Calculated properties

## UO2(H3PO2)(H2PO2)2 [P2_12_12_1]
r2SCAN results
C44: 13.6 GPa
C55: 10.5 GPa
C66: 7.7 GPa

## YMoN2 [Pnma]
r2SCAN results
C44: 154 GPa
C55: 108 GPa
C66: 137 GPa

## Zn2OS [I-42d]
r2SCAN results
C11: 134 GPa
C12: 92.8 GPa
C13: 94.7 GPa
C33: 141 GPa
C44: 61.6 GPa
C66: 52.4 GPa

## Zr3Ru3Ge2B [P-62m]
r2SCAN results
C11: 345 GPa
C12: 124 GPa
C13: 141 GPa
C33: 275 GPa
C44: 137 GPa

## Y2Rh5ZnGe2 [P4/mbm]
r2SCAN results
C11: 196 GPa
C12: 148 GPa
C13: 113 GPa
C33: 246 GPa
C44: 64.4 GPa
C66: 77.1 GPa

## Ba3Ga2N4 [Pnna]
r2SCAN results
C44: 25.3 GPa
C55: 29.5 GPa
C66: 22.9 GPa

## monoclinic Sm2Mo3O12
r2SCAN results
C44: 20.3 GPa
C55: 29.0 GPa
C66: 39.7 GPa
C15: -0.5 GPa
C25: 3.2 GPa
C35: -5.0 GPa

## FeCoIrAl [F-43m]
r2SCAN results
C11: 297 GPa
C12: 181 GPa
C44: 145 GPa

## SrCuIn4 [Cmcm]
r2SCAN results
C11: 89.1 GPa
C12: 28.3 GPa
C13: 42.8 GPa
C22: 91.8 GPa
C23: 23.3 GPa
C33: 85.3 GPa

## CoIn2Se4 [I-42m]
r2SCAN+rVV10 results
C11: 53.5 GPa
C12: 30.3 GPa
C13: 30.7 GPa
C33: 50.8 GPa
C44: 27.7 GPa
C66: 28.9 GPa

## CoSbSe3 [Pnma]
r2SCAN+rVV10 results
C11: 64.4 GPa
C12: 37.3 GPa
C13: 32.4 GPa
C22: 142 GPa
C23: 26.8 GPa
C33: 73.3 GPa

## CaAl4Se7 [Pmn21]
r2SCAN+rVV10 results
C44: 10.2 GPa
C55: 13.4 GPa
C66: 13.2 GPa

## C2H8ClN5O [P-1]
r2SCAN+rVV10 results
C11: 54.8 GPa
C12: 1.7 GPa
C13: 15.7 GPa
C22: 27.5 GPa
C23: 8.2 GPa
C33: 52.7 GPa

## Sc2Fe3Si [P6_3/mmc]
r2SCAN results
C11: 266 GPa
C12: 76.7 GPa
C13: 46.1 GPa
C33: 265 GPa
C44: 75.0 GPa

## ScPt2In2 [Pmmn]
r2SCAN results
C11: 173 GPa
C12: 81.1 GPa
C13: 106 GPa
C22: 175 GPa
C23: 91.5 GPa
C33: 164 GPa

## YCuS2 [P212121]
r2SCAN results
C11: 112 GPa
C12: 61.1 GPa
C13: 67.1 GPa
C22: 113 GPa
C23: 55.2 GPa
C33: 128 GPa